DFT results

crystal, space group, case, functional, result
tetragonal MgAl2GeN4, I-4, -, PET-OMAD-S (machine-learned potential), lowest optical phonon at the zone centre (negative if imaginary) 258.1 cm⁻¹; mean lattice thermal conductivity at 300 K 80.01 W/(m K); lattice thermal conductivity across the c axis at 300 K 82.65 W/(m K); lattice thermal conductivity along the c axis at 300 K 74.73 W/(m K); mean lattice thermal conductivity at 300 K with a single isotope of each element 90.97 W/(m K)
hexagonal ThRu3Si2, P6/mmm, -, r2SCAN+rVV10, energy of formation -0.77 eV/atom
Ba2FeZrO6, Fm-3m, -, r2SCAN+U, largest atomic moment 3.64 μB; magnetisation 0.00 T; size of the spin polarisation at Fermi level 0.0 %; lead of parallel spins over the best other order -9 meV per magnetic atom
orthorhombic NaCa4(BO3)3, Ama2, -, HSE06, theoretical band gap 5.91 eV
monoclinic LiBePO4, Pc, -, HSE06, volume 10.0 Å³/atom
B3N2P, I-4m2, on the lattice of B3N2As, LDA, mean electron mass 0.41 m_e
orthorhombic LaSbF6, Amm2, -, HSE06, theoretical band gap 6.07 eV
SnGeSiO6, P2, -, rigid-ion Morse (force field), lowest optical phonon at the zone centre (negative if imaginary) -38.60 cm⁻¹